Simulation summary

IrZrLiSi (F-43m)
functional: MS2
unit cell volume (16 atoms): 233.7 Å³

K5LiSbAs (R3m)
functional: hybrid DFT (HSE06)
unit cell volume (hexagonal axes, 24 atoms): 851.5 Å³

AlNiHf6Sb (I4cm)
functional: DFT (r2SCAN)
unit cell volume: 721.1 Å³
number of atoms in the cell: 36

AgLi3I4 (Fmm2)
functional: MACE-MPA-0 (machine-learned potential)
unit cell volume: 1108 Å³
number of atoms in the cell: 32
volume per atom: 34.64 Å³

Sr4ON2 (Cmc21)
functional: DFT (r2SCAN)
unit cell volume: 559.4 Å³
number of atoms in the cell: 28

In3GaAs4 (P-43m)
functional: MACE-MPA-0+D3(BJ) (machine-learned potential)
unit cell volume: 218.2 Å³
number of atoms in the cell: 8

CdZn2MgCa (I-4m2)
functional: r²SCAN+D4
unit cell volume: 215.5 Å³
number of formula units Z: 2

Ni2Pt2SrBa (Imm2)
functional: HISS+SOC
unit cell volume: 225.2 Å³
number of atoms in the cell: 12
volume per atom: 18.76 Å³

AlZn2MgBa (I-4m2)
functional: DFT (r2SCAN)
unit cell volume (Z = 2): 238.5 Å³

W2Co (Cmmm)
functional: PET-OMat-S (machine-learned potential)
unit cell volume: 171.4 Å³
number of atoms in the cell: 12
volume per atom: 14.29 Å³

sodium dititanate (Fdd2)
functional: r²SCAN+U
unit cell volume: 1148 Å³
number of atoms in the cell: 72

CuAg2In (I4/mmm)
functional: DFT (PBEsol)
unit cell volume (Z = 2): 131.3 Å³

CsCl-type YMg
functional: DFT (PBE)
unit cell volume: 56.22 Å³
number of atoms in the cell: 2

Ga3N2As (I-4m2)
functional: DFT (PBE)
unit cell volume: 181.8 Å³
number of formula units Z: 2

Al2CuW (I4/mmm)
functional: MACE-MPA-0 (machine-learned potential)
unit cell volume: 113.3 Å³
number of atoms in the cell: 8
volume per atom: 14.17 Å³

Ca3Ni6P5 (Pmmn)
functional: DFT (r2SCAN)
unit cell volume: 409.9 Å³
number of atoms in the cell: 28

InZn2AgS4 (Pmn21)
functional: DFT (r2SCAN)
unit cell volume (16 atoms): 351.0 Å³
volume per atom: 21.94 Å³

In2ScBaO6 (R-3)
functional: DFT (r2SCAN)
unit cell volume (hexagonal axes, Z = 3): 464.4 Å³
volume per atom: 15.48 Å³

CuInSe2 (I-42m)
functional: r²SCAN+rVV10
unit cell volume: 409.8 Å³
number of formula units Z: 4

NiCoB (Fmmm)
functional: DFT (r2SCAN)
unit cell volume: 206.2 Å³
number of atoms in the cell: 24

BaPtAu4 (Cmmm)
functional: DFT (r2SCAN)
unit cell volume (12 atoms): 258.2 Å³

lanthanum sulfide (Pnma)
functional: rev-vdW-DF2
unit cell volume: 494.0 Å³
number of formula units Z: 4

CuFe2Nb3 (P4/mmm)
functional: DFT (PBEsol)
unit cell volume: 85.33 Å³
number of formula units Z: 1

PbZnCu2Te4 (Aem2)
functional: DFT (PBEsol)
unit cell volume: 917.7 Å³
number of atoms in the cell: 32

Zn5STe4 (R3m)
functional: DFT (LDA)
unit cell volume (hexagonal axes): 779.6 Å³
number of atoms in the cell: 30
volume per atom: 25.99 Å³

Er8Co23PdB16 (Fmmm)
functional: DFT (r2SCAN)
unit cell volume: 2052 Å³
number of formula units Z: 4
volume per atom: 10.69 Å³

Ba3I5Cl (Amm2)
functional: r²SCAN+rVV10
unit cell volume: 703.3 Å³
number of atoms in the cell: 18

Ta7PbO9 (P4/mmm)
functional: MACE-MPA-0 (machine-learned potential)
unit cell volume (Z = 1): 224.2 Å³

Mg4Zr2Ag3AuGa4 (Pm)
functional: DFT (PBEsol)
unit cell volume: 262.0 Å³
number of formula units Z: 1

SnPt2K (Pmmn)
functional: DFT (r2SCAN)
unit cell volume: 196.2 Å³
number of atoms in the cell: 8

HfPd6Al (Amm2)
functional: DFT (r2SCAN)
unit cell volume: 728.5 Å³
number of atoms in the cell: 48

WAlLaO6 (P312)
functional: PET-MAD-S 1.6 (machine-learned potential)
unit cell volume (9 atoms): 114.9 Å³
volume per atom: 12.76 Å³